{"compound": "PtAu5", "space_group": "C2/m, monoclinic", "method": "DFT (r2SCAN)", "DOS(E_F) (with SOC) [per eV per atom]": 0.33}